DFT results

formula & space group & functional & unit cell volume [Å³] & number of atoms in the cell \\
\hline
Ga$_3$AlNAs$_3$ & #156 & DFT (LDA) & 154.5 & 8 \\